SnPb5S6 (P2/m) / GGA-PBEsol / unit cell volume: 304.3 Å³ / number of formula units Z: 1
olivine-type Ca2SiS4 / r²SCAN / unit cell volume: 690.5 Å³ / number of atoms in the cell: 28
SiGe7 (P-43m) / LDA / cell volume V: 172.1 Å³ / number of atoms in the cell: 8 / volume per atom: 21.52 Å³
kagome Fe3Sn2 (R-3m) / r²SCAN / unit cell volume (hexagonal axes): 491.4 Å³ / number of atoms in the cell: 30
ZrY2P3 (Fmmm) / HISS / volume of the unit cell (Z = 4): 501.6 Å³
Al5In2P7 (R3m) / PET-MAD-S 1.6 (machine-learned potential) / cell volume (hexagonal axes, Z = 3): 921.6 Å³
SnZnAu2S4 (I-42m) / LDA+U / volume of the conventional unit cell: 342.4 Å³ / number of atoms in the cell: 16
YGaS (P4/nmm) / r2SCAN+rVV10 / cell volume V (6 atoms): 127.4 Å³
Ag5MgBaP2 (P4/mmm) / MACE-MPA-0 (machine-learned potential) / unit cell volume: 179.1 Å³ / number of formula units Z: 1 / volume per atom: 19.90 Å³
Li6BN3 (R-3) / r²SCAN / cell volume V (hexagonal axes, 60 atoms): 530.4 Å³
LiSbTe2 (R-3m) / HSE06+D3 / cell volume V (hexagonal axes, Z = 3): 310.3 Å³
pyrope (Al2Mg3Si3O12) / r²SCAN / unit cell volume (Z = 8): 1501 Å³
CrNb2Se4 (C2/m) / r²SCAN (remark: doubtful) / unit cell volume (Z = 2): 264.8 Å³
Dy6ErS8 (Fm-3m) / r²SCAN / volume of the unit cell: 1326 Å³ / number of atoms in the cell: 60 / volume per atom: 22.10 Å³
InBSb2 (R3m) / GGA-PBEsol / unit cell volume (hexagonal axes): 303.5 Å³ / number of atoms in the cell: 12
WZrS5 (P2_1/m) / r2SCAN+rVV10 / unit cell volume: 288.7 Å³ / number of formula units Z: 2 / volume per atom: 20.62 Å³
HfSnS4 (P3m1) / r2SCAN+D3(BJ) / volume of the unit cell: 136.4 Å³ / number of formula units Z: 1
NiVBr6 (P-31m) / r2SCAN+U+rVV10 / cell volume V: 217.2 Å³ / number of formula units Z: 1
Cd2Ca (Fd-3m) / GGA-PBE / volume of the conventional unit cell: 622.1 Å³ / number of formula units Z: 8 / volume per atom: 25.92 Å³
Pa3C2As (P6_3/mmc) / r²SCAN / cell volume V: 227.9 Å³ / number of atoms in the cell: 12
PbNa (P4/mmm) / PBE+D3 / unit cell volume (2 atoms): 55.18 Å³
Sn3Y10Te3 (P-62m) / r2SCAN+rVV10 / volume of the conventional unit cell (Z = 1): 440.8 Å³
Bi4Se5Te (C2/m) / PBE+D3 / cell volume (20 atoms): 599.5 Å³
KLiAl2Si2 (P4mm) / SevenNet-0 (machine-learned potential) / cell volume (6 atoms): 140.8 Å³